1. ZnAs$_{2}$ (zinc diarsenide) (space group P4$_{3}$2$_{1}$2, no. 96), tellurium on the arsenic site ($\mathrm{Te_{As}}$), Wyckoff 8b, (x, y, z) = (0.0, 0.98, 0.87): r²SCAN with HSE06 band edges (remark: further charges may be stable) unpaired electron number in the q = +1 state 0.00, unpaired electron number in the q = 0 state 1
2. pectolite (Ca$_{2}$HNaO$_{9}$Si$_{3}$), nitrogen on the oxygen site ($\mathrm{N_{O}}$), 2i site at (0.23, 0.59, 0.6): DD-RSH-CAM acceptor ionization energy (0/-) 4.80 eV, (0/-) CTL below the CBM 4.47 eV